When LiYAuGa [F-43m] is calculated with r2SCAN shifted to the HSE06 gap, the α_dir(589 nm) is 65 per μm and the ideal solar cell efficiency for a 0.5 μm thick absorber with direct absorption only is 4.7 %.